Computed values

Q: What does PBEsol+D3(BJ)+SOC give for CeN (space group Fm-3m) (+1% biaxial strain in the (111) plane)?
A: The calculated energy band gap is 0.00 eV.
As measured, unstrained CeN (Fm-3m) has a band gap of 0 eV (a metal, no gap).

Q: What does HSE06 give for RbH2PO4·H2O (space group P21/c, monoclinic)?
A: The calculated energy band gap is 7.18 eV.

Q: What does r2SCANh give for alpha-silver gallium oxide?
A: The calculated energy band gap is 1.89 eV.
In the lab, AgGaO2 (R-3m) shows a band gap of 2.4 eV (α).

Q: What does HSE06 give for C4H6O4 (space group P21/c)?
A: The calculated energy band gap is 7.03 eV.

Task: estimate the HSE06 result for Ca3Al2(SO4)(OH)2F8·2H2O (space group C2/c).
Answer: calculated energy band gap 7.81 eV

Task: estimate the r²SCAN result for the (10-10) surface of Y3PBi2 (space group P-3m1) (10.9 Å film).
Answer: calculated energy band gap 0.00 eV

Q: What does HSE06 give for Ti2VSi2 (space group P4/mbm, tetragonal) (uniaxial [110] strain of +1%)?
A: The calculated energy band gap is 0.00 eV.

Task: estimate the r²SCAN result for SrAg2F6 (space group Cmcm).
Answer: calculated energy band gap 1.21 eV

Q: What does r²SCAN give for Ca2NiCu3Ga4 (space group P-4m2, tetragonal)?
A: The calculated energy band gap is 0.00 eV.

Task: estimate the HSE06 result for CrSeS (space group P21/m).
Answer: calculated energy band gap 0.00 eV

Task: estimate the HSE06 result for SrPuO2(SeO3)2 (space group P-1, triclinic).
Answer: calculated energy band gap 2.56 eV

Task: estimate the optB86b-vdW+SOC result for RuCuAl (space group P4/nmm, tetragonal) (constrained to the FeCuAl lattice).
Answer: calculated energy band gap 0.00 eV

Task: estimate the HSE06 result for TlCl2 (space group I41/a).
Answer: calculated energy band gap 2.97 eV

Q: What does r²SCAN give for MoPd3Cu2 (space group P4/mmm, tetragonal)?
A: The calculated energy band gap is 0.00 eV.

Q: What does DD-PBE0 give for Li3MoO3F3 (space group R3, rhombohedral) (+2% (0001) biaxial strain)?
A: The calculated energy band gap is 7.37 eV.

Q: What does r2SCAN+rVV10 give for Ta2CoNi3 (space group R-3m, rhombohedral)?
A: The calculated energy band gap is 0.00 eV.

Task: estimate the HSE06 result for TbMoO4F (space group P21/c) (remark: 4f levels left out).
Answer: calculated energy band gap 5.28 eV

Task: estimate the HSE06+D3 result for seleninyl fluoride (SeOF2) (space group P21/m, monoclinic) (pressurized to 3 GPa).
Answer: calculated energy band gap 5.44 eV

Q: What does r²SCAN give for DyNiGe3 (space group Cmmm, orthorhombic) (remark: 4f levels left out)?
A: The calculated energy band gap is 0.00 eV.

Task: estimate the LAK result for BaHgO2 (space group P63/mmc).
Answer: calculated energy band gap 2.66 eV

Task: estimate the G0W0 with spin-orbit coupling result for KBiWMoO8 (space group I-4, tetragonal).
Answer: calculated energy band gap 4.11 eV

Q: What does HSE06 give for Al2SiSe (space group I-42d, tetragonal)?
A: The calculated energy band gap is 1.76 eV.

Q: What does SCC-DFTB+LJ (tight binding) give for monoclinic benzene (C6H6) (space group P21/c) (-1.5% biaxial strain in the (001) plane)?
A: The calculated energy band gap is 5.28 eV.

Task: estimate the B3LYP result for CuAgSb2O4 (space group Pmn21, orthorhombic) (remark: doubtful).
Answer: calculated energy band gap 1.67 eV